Calculations on hexagonal Sr6IrSb2 [P-62m] with r2SCAN+rVV10 yield an average Sr Bader charge of 1.23 e, an average Ir Bader charge of -3.12 e and an average Sb Bader charge of -2.13 e.
With r2SCAN meta-GGA, we obtain for Ta as a dilute alloying solute in CrB-type YGe (remark: it replaces Y; with a chemical potential of -1.74 eV for the replaced atom) an E_sol relative to the pure solute element of 0.66 eV.